Computed values

- MgBeCd4Se2Te4 [C2]: PBEsol volume of the unit cell (24 atoms) 706.6 Å³
- SrAg₂GaAl [#44]: LDA volume of the conventional unit cell (10 atoms) 207.4 Å³, volume per atom 20.74 Å³
- Ca₂WReO₆ [#225]: CHGNet 0.3.0 (machine-learned potential) conventional cell volume 522.7 Å³, number of atoms in the cell 40
- Li2PdS2 [Cmc21]: PBEsol cell volume (20 atoms) 315.7 Å³
- In₄B₂N₃As₃ [#156]: MACE-MPA-0 (machine-learned potential) (remark: doubtful: it relaxed to a cell whose proportions differ from the given one's by over 8%) unit cell volume (Z = 1) 222.7 Å³, volume per atom 18.56 Å³
- YGaF6 [Fm-3m]: AM05 unit-cell volume 542.8 Å³, number of formula units Z 4, volume per atom 16.96 Å³
- Pb₃HgS₄ [#38]: r2SCAN unit cell volume 857.9 Å³, number of atoms in the cell 32
- K₂Ni₃O₇ [#2]: PBEsol cell volume V 296.4 Å³, number of atoms in the cell 24
- Y₂Mn₃RuGe₄ [#115]: r2SCAN unit cell volume 177.4 Å³, number of atoms in the cell 10
- TiTaAl4 [Amm2]: PBEsol unit-cell volume 188.0 Å³, number of atoms in the cell 12
- Na4B2O5 [C2/c]: r2SCAN conventional cell volume 489.7 Å³, number of atoms in the cell 44
- MnFe₂Ta₂O₈ [#15]: PBE+U unit cell volume (52 atoms) 629.7 Å³, volume per atom 12.11 Å³
- WB [#187]: r2SCAN volume of the conventional unit cell 22.84 Å³, number of atoms in the cell 2
- La2RhAs [R-3m]: r²SCAN+rVV10 unit cell volume (hexagonal axes, Z = 3) 328.8 Å³
- WMoS₆ [#99]: PBEsol (remark: doubtful: it relaxed to a cell whose proportions differ from the given one's by over 8%) cell volume V (8 atoms) 231.4 Å³
- WHg7As16 [P1]: r²SCAN+rVV10 unit cell volume (Z = 1) 606.5 Å³, volume per atom 25.27 Å³
- Sc4SbTe4 [C2/m]: r²SCAN+D3(BJ)-ATM conventional cell volume 494.7 Å³, number of formula units Z 2, volume per atom 27.49 Å³
- Cd2OS [Pmmn]: r2SCAN volume of the conventional unit cell 140.8 Å³, number of atoms in the cell 8
- Ge₄HfSn₂SiO₁₆ [#1]: r2SCAN unit-cell volume 389.7 Å³, number of formula units Z 1, volume per atom 16.24 Å³
- Y₂SiTe [#166]: r²SCAN+rVV10 cell volume V (hexagonal axes, 12 atoms) 327.1 Å³
- MgHf2C [R3m]: r2SCAN cell volume V (hexagonal axes) 218.7 Å³, number of atoms in the cell 12
- TlVO₂(TeO₃) [#9]: r2SCAN cell volume (32 atoms) 535.4 Å³
- ThRu2 [Fd-3m]: r2SCAN volume of the unit cell 445.7 Å³, number of formula units Z 8
- ZrTi₂ [#63]: r2SCAN cell volume (12 atoms) 234.0 Å³
- fcc Pt: r2SCAN cell volume (4 atoms) 61.31 Å³
- In₄AlP₄Sb [#82]: PBEsol+D3 unit-cell volume 514.7 Å³, number of formula units Z 2, volume per atom 25.73 Å³
- MoRh [#187]: HSE06 unit-cell volume 28.53 Å³, number of formula units Z 1
- PbZnSe2 [R3m]: LDA unit cell volume (hexagonal axes) 307.6 Å³, number of atoms in the cell 12
- KSrMg₂SnSi [#129]: r²SCAN+rVV10 unit cell volume (12 atoms) 343.9 Å³
- SrAl₂ZrO₆ [#155]: SevenNet-0+D3(BJ) (machine-learned potential) conventional cell volume (hexagonal axes) 307.8 Å³, number of atoms in the cell 30
- W2IrAg [Pmm2]: PBEsol unit cell volume (Z = 1) 60.62 Å³
- RbHgScF₆ [#149]: PBEsol unit cell volume (9 atoms) 172.6 Å³